## YCoB4 (yttrium cobalt boride) (space group Pbam, No. 55)
DFT-r2SCAN results
volume of the unit cell: 228.0 Å³
number of atoms in the cell: 24

## YAsGa4Al2N8 (space group I-4m2)
PET-OMat-S (machine-learned potential) results
cell volume (Z = 2): 407.7 Å³

## BaLa2H7 (barium lanthanum hydride) (space group I4/mmm, No. 139)
DFT-r2SCAN results
cell volume (Z = 2): 298.0 Å³
volume per atom: 14.90 Å³

## NbGeC2 (space group P3m1, No. 156)
DFT-PBEsol results
volume of the unit cell (16 atoms): 207.4 Å³

## Hg8Te7S (space group F-43m, No. 216)
r²SCAN+rVV10 results
unit cell volume: 2146 Å³
number of formula units Z: 4

## ordered Sr0.5Ca0.5Si2 (space group P-3m1, No. 164)
DFT-PBEsol results
volume of the conventional unit cell (6 atoms): 130.6 Å³

## Pb2HgSe2Te (space group P-3m1, No. 164)
rSCAN results
unit cell volume: 174.0 Å³
number of atoms in the cell: 6

## Sb2Se (space group P4/nmm, No. 129)
PBE+D3 results
unit cell volume (6 atoms): 164.8 Å³

## InGa2As3 (indium gallium arsenide) (space group Imm2, No. 44)
rev-vdW-DF2 results
unit cell volume: 308.1 Å³
number of formula units Z: 2

## Lu2Cr2CSi2 (space group Fmmm, No. 69)
DFT-HSE06 results
unit cell volume (28 atoms): 427.8 Å³

## scandium dioxide (ScO2) (space group P-1, No. 2)
DFT-r2SCAN results
conventional cell volume (Z = 3): 98.48 Å³

## Rb2SrCdAs2 (space group P-4m2)
DFT-PBEsol results
conventional cell volume: 195.1 Å³
number of formula units Z: 1

## Zr3NiN (space group Cmcm)
AM05 results
unit cell volume (20 atoms): 313.8 Å³

## SnSi2Ge (space group Cm, No. 8)
DFT-PBEsol results
unit cell volume: 383.0 Å³
number of formula units Z: 4
volume per atom: 23.94 Å³

## Al2B2N3P (space group Pmm2, No. 25)
rVV10 results
unit cell volume: 106.9 Å³
number of atoms in the cell: 8

## intermetallic Ta4W (space group I4/m, No. 87)
r²SCAN+SOC results
unit cell volume: 175.9 Å³
number of formula units Z: 2

## Y4AgZn (space group P4/mmm)
DFT (LDA) results
unit cell volume: 146.8 Å³
number of formula units Z: 1
volume per atom: 24.46 Å³

## Hf6TiC7 (hafnium titanium carbide) (space group R-3m, No. 166)
DFT-PBE results
unit cell volume (hexagonal axes): 513.4 Å³
number of formula units Z: 3
volume per atom: 12.22 Å³

## RaAs2O6 (space group P-31m, No. 162)
DFT-PBEsol results
volume of the conventional unit cell: 126.0 Å³
number of atoms in the cell: 9

## Cu2HgGeTe2SSe (space group Cm, No. 8)
r²SCAN+SOC results
unit-cell volume: 399.5 Å³
number of atoms in the cell: 16
volume per atom: 24.97 Å³

## intermetallic Hf4TiZn3 (space group P4/mmm, No. 123)
DFT-r2SCAN results
unit cell volume: 146.8 Å³
number of formula units Z: 1

## CsC2N2I3 (space group Pmmn)
r²SCAN+rVV10 results
unit cell volume (16 atoms): 485.0 Å³
volume per atom: 30.31 Å³

## BeGaAsTe (space group R3m, No. 160)
r²SCAN+rVV10 results
conventional cell volume (hexagonal axes, 12 atoms): 269.9 Å³
volume per atom: 22.49 Å³

## NaAcCu2Sb2 (sodium actinium copper antimonide) (space group P-3m1, No. 164)
r²SCAN+rVV10 results
unit-cell volume: 146.5 Å³
number of formula units Z: 1
volume per atom: 24.41 Å³

## Ca2Cu2NAs (space group P-6m2, No. 187)
DFT-HSE06 results
unit-cell volume (6 atoms): 101.6 Å³

## TiNbCN (space group R3m)
DFT-PBEsol results
cell volume (hexagonal axes): 122.5 Å³
number of atoms in the cell: 12
volume per atom: 10.21 Å³

## SnSb2O7 (space group C2/c, No. 15)
r²SCAN+rVV10 results
cell volume V: 462.4 Å³
number of atoms in the cell: 40
volume per atom: 11.56 Å³

## ordered In0.5Al0.5SbAs2 (space group I-4, No. 82)
DFT-r2SCAN results
cell volume: 475.2 Å³
number of atoms in the cell: 16

## SrSbAsO6 (space group P-31m, No. 162)
DFT-r2SCAN results
unit cell volume (18 atoms): 244.1 Å³
volume per atom: 13.56 Å³

## AlCu (space group P63/mmc)
DFT-PBEsol results
cell volume V (4 atoms): 59.92 Å³

## ZnBeS2 (zinc beryllium sulfide) (space group Pmc21, No. 26)
DFT-r2SCAN results
volume of the unit cell: 271.2 Å³
number of atoms in the cell: 16

## α-zirconium monosilicide (space group Pnma, No. 62)
DFT (LDA) results
cell volume: 135.4 Å³
number of atoms in the cell: 8